Simulation summary

OFR2 gives orthorhombic Al₅Ga [Cmmm, #65] a volume of the conventional unit cell (Z = 2) of 191.9 Å³.